Calculated properties

Crystal; Space group; Theory; Hull distance [meV/atom]; Mass density [g/cm³]; DFT+SOC formation energy [eV per atom]
rhombohedral FrICl₂; R3̄m, No. 166; r²SCAN+rVV10; 0.0; 4.92; -1.362